Calculated properties

Fe3Li5O8 in C2
functional: r2SCAN+U
formation enthalpy: -1.87 eV/atom

SmYbHf2Si8C3N11 in P1
functional: HSE
remark: 4f levels left out
calculated band gap: 2.30 eV